Simulation summary

Q: What does r2SCAN + SOC give for CB electrons in Ba₃W₂O₉ (space group R3̄m)?
A: The Seebeck coefficient at 600 K and a carrier concentration of 1e+18 cm⁻³ is -628 μV K⁻¹, the Seebeck coefficient at 600 K and a carrier concentration of 1e+19 cm⁻³ is -430 μV K⁻¹, the Seebeck coefficient at 600 K and a carrier concentration of 1e+20 cm⁻³ is -240 μV K⁻¹ and the Seebeck coefficient at 600 K and a carrier concentration of 1e+21 cm⁻³ is -98 μV K⁻¹.

Task: estimate the r2SCAN + SOC result for CB electrons in LaMg₃Sb₃ (space group R3̄) (remark: The undoped crystal's own electrons and holes change the coefficient by 10 μV/K or more up to 10¹⁸ per cm³ at 900 K, and the second set's often at heavier doping and lower temperature too. Those values hang on the gap, and on giving electrons and holes the same relaxation time. r2SCAN usually makes a gap too narrow. HSE06 gives these bands a gap of 0.97 eV).
Answer: Seebeck coefficient at 600 K and a carrier concentration of 1e+18 cm⁻³ -685 μV K⁻¹, Seebeck coefficient at 600 K and a carrier concentration of 1e+19 cm⁻³ -487 μV K⁻¹, Seebeck coefficient at 600 K and a carrier concentration of 1e+20 cm⁻³ -289 μV K⁻¹ and Seebeck coefficient at 600 K and a carrier concentration of 1e+21 cm⁻³ -98 μV K⁻¹

Task: estimate the HSE06 + SOC result for CB electrons in diboron trioxide-I.
Answer: Seebeck coefficient at 600 K and a carrier concentration of 1e+18 cm⁻³ -733 μV K⁻¹, Seebeck coefficient at 600 K and a carrier concentration of 1e+19 cm⁻³ -535 μV K⁻¹, Seebeck coefficient at 600 K and a carrier concentration of 1e+20 cm⁻³ -338 μV K⁻¹ and Seebeck coefficient at 600 K and a carrier concentration of 1e+21 cm⁻³ -156 μV K⁻¹

Task: estimate the HSE06 + SOC result for CB electrons in InGeSe (space group R3̄m).
Answer: Seebeck coefficient at 600 K and a carrier concentration of 1e+18 cm⁻³ -262 μV K⁻¹ and Seebeck coefficient at 600 K and a carrier concentration of 1e+19 cm⁻³ -105 μV K⁻¹

Task: estimate the hybrid DFT (HSE06) result for electrons in PrBO3 (space group Pnma).
Answer: Seebeck coefficient at 600 K and a carrier concentration of 1e+18 cm⁻³ -733 μV K⁻¹, Seebeck coefficient at 600 K and a carrier concentration of 1e+19 cm⁻³ -534 μV K⁻¹, Seebeck coefficient at 600 K and a carrier concentration of 1e+20 cm⁻³ -337 μV K⁻¹ and Seebeck coefficient at 600 K and a carrier concentration of 1e+21 cm⁻³ -149 μV K⁻¹

Task: estimate the r2SCAN + SOC result for p-type carriers in ZrNb₃O₆ (space group R3̄) (remark: The undoped crystal's own electrons and holes change the coefficient by 10 μV/K or more up to 10¹⁸ per cm³ at 900 K, and the second set's often at heavier doping and lower temperature too. Those values hang on the gap, and on giving electrons and holes the same relaxation time. r2SCAN usually makes a gap too narrow. HSE06 gives these bands a gap of 1.93 eV).
Answer: Seebeck coefficient at 600 K and a carrier concentration of 1e+18 cm⁻³ 699 μV K⁻¹, Seebeck coefficient at 600 K and a carrier concentration of 1e+19 cm⁻³ 500 μV K⁻¹, Seebeck coefficient at 600 K and a carrier concentration of 1e+20 cm⁻³ 303 μV K⁻¹ and Seebeck coefficient at 600 K and a carrier concentration of 1e+21 cm⁻³ 115 μV K⁻¹

Task: estimate the HSE06 + SOC result for p-type carriers in Ag₃BiCd₂O₆ (space group C2/m).
Answer: Seebeck coefficient at 600 K and a carrier concentration of 1e+18 cm⁻³ 740 μV K⁻¹, Seebeck coefficient at 600 K and a carrier concentration of 1e+19 cm⁻³ 584 μV K⁻¹, Seebeck coefficient at 600 K and a carrier concentration of 1e+20 cm⁻³ 386 μV K⁻¹ and Seebeck coefficient at 600 K and a carrier concentration of 1e+21 cm⁻³ 186 μV K⁻¹

Q: What does HSE06 + SOC give for p-type carriers in In₂GeS (space group I4̄2d)?
A: The Seebeck coefficient at 600 K and a carrier concentration of 1e+18 cm⁻³ is 722 μV K⁻¹, the Seebeck coefficient at 600 K and a carrier concentration of 1e+19 cm⁻³ is 536 μV K⁻¹, the Seebeck coefficient at 600 K and a carrier concentration of 1e+20 cm⁻³ is 341 μV K⁻¹ and the Seebeck coefficient at 600 K and a carrier concentration of 1e+21 cm⁻³ is 160 μV K⁻¹.

Task: estimate the r2SCAN + SOC result for holes in rock-salt ScBi (space group Fm-3m) (remark: The undoped crystal's own electrons and holes change the coefficient by 10 μV/K or more up to 10²¹ per cm³ at 300 K, up to 10²¹ at 600 K and up to 10²¹ at 900 K, and the second set's often at heavier doping and lower temperature too. Those values, of which some even have their sign reversed, hang on the overlap, and on giving electrons and holes the same relaxation time. r2SCAN can close a real gap. HSE06 gives these bands no gap).
Answer: Seebeck coefficient at 600 K and a carrier concentration of 1e+18 cm⁻³ -11 μV K⁻¹, Seebeck coefficient at 600 K and a carrier concentration of 1e+19 cm⁻³ -11 μV K⁻¹, Seebeck coefficient at 600 K and a carrier concentration of 1e+20 cm⁻³ -11 μV K⁻¹ and Seebeck coefficient at 600 K and a carrier concentration of 1e+21 cm⁻³ -5 μV K⁻¹

Task: estimate the HSE06 + SOC result for p-type carriers in K₂AgP (space group Cmcm).
Answer: Seebeck coefficient at 600 K and a carrier concentration of 1e+18 cm⁻³ 760 μV K⁻¹, Seebeck coefficient at 600 K and a carrier concentration of 1e+19 cm⁻³ 562 μV K⁻¹, Seebeck coefficient at 600 K and a carrier concentration of 1e+20 cm⁻³ 366 μV K⁻¹ and Seebeck coefficient at 600 K and a carrier concentration of 1e+21 cm⁻³ 181 μV K⁻¹

Task: estimate the HSE06 + SOC result for CB electrons in Sr₄Cu₂O₇ (space group P2₁/c).
Answer: Seebeck coefficient at 600 K and a carrier concentration of 1e+18 cm⁻³ -736 μV K⁻¹, Seebeck coefficient at 600 K and a carrier concentration of 1e+19 cm⁻³ -537 μV K⁻¹, Seebeck coefficient at 600 K and a carrier concentration of 1e+20 cm⁻³ -339 μV K⁻¹ and Seebeck coefficient at 600 K and a carrier concentration of 1e+21 cm⁻³ -142 μV K⁻¹

Task: estimate the r2SCAN + SOC result for p-type carriers in BaCaAs₂ (space group P6̄2m) (remark: The undoped crystal's own electrons and holes change the coefficient by 10 μV/K or more up to 10¹⁹ per cm³ at 300 K, up to 10²⁰ at 600 K and up to 10²⁰ at 900 K, and the second set's often at heavier doping and lower temperature too. Those values, of which some even have their sign reversed, hang on the gap, and on giving electrons and holes the same relaxation time. r2SCAN usually makes a gap too narrow. HSE06 gives these bands a gap of 0.46 eV).
Answer: Seebeck coefficient at 600 K and a carrier concentration of 1e+18 cm⁻³ -181 μV K⁻¹, Seebeck coefficient at 600 K and a carrier concentration of 1e+19 cm⁻³ -97 μV K⁻¹, Seebeck coefficient at 600 K and a carrier concentration of 1e+20 cm⁻³ 160 μV K⁻¹ and Seebeck coefficient at 600 K and a carrier concentration of 1e+21 cm⁻³ 77 μV K⁻¹